{"compound": "La4PdC", "space_group": "C2/c", "method": "DFT-r2SCAN", "electrons per atom (filled shells, La 5d)": 2.1, "band centre from the Fermi level (filled shells, La 5d) [eV]": -1.59, "electrons per atom (filled shells, La 4f)": 0.2, "band centre from the Fermi level (filled shells, La 4f) [eV]": -1.58, "electrons per atom (filled shells, Pd 4d)": 9.2, "band centre from the Fermi level (filled shells, Pd 4d) [eV]": -3.51}
{"compound": "monoclinic ScPtZn11", "space_group": "C2/m, monoclinic", "method": "DFT-r2SCAN", "states at the Fermi level [per eV per atom]": 0.34}
{"compound": "monoclinic Ca2ScHfAs4", "space_group": "P2/m, monoclinic", "method": "DFT-r2SCAN", "nearest neighbours (Hf–As) [Å]": 2.72, "nearest neighbours (Sc–As) [Å]": 2.75, "nearest neighbours (Ca–As) [Å]": 2.94}
{"compound": "Ti2Cu3", "space_group": "I4/mmm", "system": "-0.5% biaxial strain in the (001) plane", "method": "DFT-HSE06", "remark": "doubtful: the k-mesh, or the interpolation on it, may be too coarse", "largest spin moment on one atom [μB]": 0.584}
{"compound": "NbPd14Ag", "space_group": "P4/mmm", "method": "DFT-r2SCAN", "reflectance (450 nm) [%]": 63, "reflectance (550 nm) [%]": 69, "reflectance (633 nm) [%]": 69, "reflectance (650 nm) [%]": 69}
{"compound": "CaCu4Au", "space_group": "P-6m2", "system": "(10-11) surface", "method": "DFT-r2SCAN", "surface energy [J/m²]": 1.3}
{"compound": "Mg2Cr3TiS8", "space_group": "R-3m", "method": "DFT-r2SCAN", "highest phonon frequency [cm-1]": 407, "highest longitudinal phonon frequency at gamma [cm-1]": 404, "mean phonon frequency [cm-1]": 248, "Debye temperature of the mean phonon frequency [K]": 476, "widest phonon gap [cm-1]": 19, "zero point energy [meV/atom]": 46.2}
{"compound": "tetragonal Ga2SbBi", "space_group": "I-42d, tetragonal", "method": "DFT-r2SCAN", "lattice constant a [Å]": 6.242, "lattice constant c [Å]": 12.47, "density [g/cm³]": 6.427, "mean distance to the nearest neighbour [Å]": 2.684}
{"compound": "tetragonal YPd5Al4", "space_group": "P4/mmm, tetragonal", "system": "ε = +1.5% along [100], all other strain components zero", "method": "MACE-MPA-0 (machine-learned potential)", "energy relative to the unstrained cell [meV/atom]": 1.581, "uniaxial stress, positive in tension [GPa]": 2.119}
{"compound": "cubic CaYAuSn", "space_group": "F-43m, cubic", "method": "DFT-r2SCAN", "states at Fermi level with spin-orbit coupling [per eV per atom]": 0.30}
{"compound": "triclinic Mo2TcSe3I", "space_group": "P-1, triclinic", "method": "G0W0 with spin-orbit coupling", "calculated band gap [eV]": 1.3}
{"compound": "Hf6BeGe2", "space_group": "P-62m", "method": "DFT-r2SCAN", "formation energy [eV per atom]": -0.5}